Calculated properties

Zn₄SiGeO₈ [F4̄3m, No. 216]; PET-MAD-S 1.6 (machine-learned potential); polycrystalline longitudinal sound velocity 7.107 km/s; transverse wave speed c_T in a polycrystalline solid 3.609 km/s; Debye temperature from elastic wave velocities 559.9 K
Sn5GeSi3C3 [Cm]; MACE-MPA-0 (machine-learned potential); polycrystalline longitudinal sound velocity 5.040 km/s; transverse wave speed c_T in a polycrystalline solid 2.514 km/s; Debye temperature from elastic wave velocities 306.6 K